Computed values

## tetragonal cesium lithium chloride CsLiCl2 (No. 129)
AFQMC on cohesion (with the RPA's size correction) results
cohesive energy by AFQMC: 3.47 eV per atom
share of the cohesive energy that comes from correlation: 25.6 %